Simulation summary

Task: estimate the DFT (LDA) result for cubic LiCdAuSn (F-43m).
Answer: volume of the unit cell 287.8 Å³ and number of atoms in the cell 16

Task: estimate the DFT-r2SCAN result for triclinic LiGdZn₁₄Ge₁₆As₂₄P₈ (P1).
Answer: unit cell volume (Z = 1) 1413 Å³

Task: estimate the LAK result for K2Si4O9 (P63/m).
Answer: unit cell volume (30 atoms) 360.9 Å³

Q: What does DFT-PBEsol give for hexagonal LaAuAl (P-62m)?
A: The unit cell volume (9 atoms) is 202.6 Å³.

Task: estimate the DFT (LDA) result for tetragonal NiSn₃P₄ (I-42m).
Answer: unit-cell volume (16 atoms) 358.5 Å³

Task: estimate the r2SCAN+rVV10 result for triclinic Li₂CaIrCl₈ (P-1).
Answer: unit cell volume (12 atoms) 275.5 Å³

Task: estimate the DFT-r2SCAN result for CaLa2IrO6 (P-1).
Answer: unit-cell volume (20 atoms) 300.8 Å³

Task: estimate the DFT-PBEsol result for tetragonal Cs₅AuO₂Te (P4/mmm).
Answer: unit cell volume (9 atoms) 338.9 Å³ and volume per atom 37.66 Å³